elpasolite CuNaK2F6 was studied in r²SCAN, where its average on-site IFC (K) equals 33 N/m, its average on-site IFC (Na) equals 85 N/m, its average on-site IFC (Cu) equals 428 N/m and its average on-site IFC (F) equals 106 N/m.
Within r2SCAN+U, ZnNiScO4 in C2/c is found to have an average on-site IFC (Zn) of 151 N/m, an average on-site IFC (Ni) of 342 N/m, an average on-site IFC (Sc) of 265 N/m and an average on-site IFC (O) of 204 N/m.
Within r²SCAN, BaAgSeF in P4/nmm is found to have an average on-site IFC (Ag) of 33 N/m, an average on-site IFC (Ba) of 90 N/m, an average on-site IFC (Se) of 75 N/m and an average on-site IFC (F) of 58 N/m.
Within r2SCAN+rVV10, Ca5SrSe6 in C2/m is found to have an average on-site IFC (Sr) of 96 N/m, an average on-site IFC (Ca) of 77 N/m and an average on-site IFC (Se) of 85 N/m.
MnCaSiO4 in Pnma was studied in r2SCAN+U, where its average on-site IFC (Ca) equals 143 N/m, its average on-site IFC (Mn) equals 136 N/m, its average on-site IFC (Si) equals 718 N/m and its average on-site IFC (O) equals 262 N/m.
Within r2SCAN+U, Sc2MnO4 in Fd-3m is found to have an average on-site IFC (Mn) of 136 N/m, an average on-site IFC (Sc) of 269 N/m and an average on-site IFC (O) of 183 N/m.
Ga3CuP2Se2 in P-4m2 was studied in r²SCAN, where its average on-site IFC (Cu) equals 70 N/m, its average on-site IFC (Ga) equals 161 N/m, its average on-site IFC (P) equals 200 N/m and its average on-site IFC (Se) equals 150 N/m.